Computed values

BiAu2Cs4P (Amm2, No. 38)
functional: HSE06 hybrid DFT
theoretical electronic band gap: 1.5 eV

PbNa2P2O7 (P-1, No. 2)
functional: HSE06 hybrid DFT
theoretical electronic band gap: 5.6 eV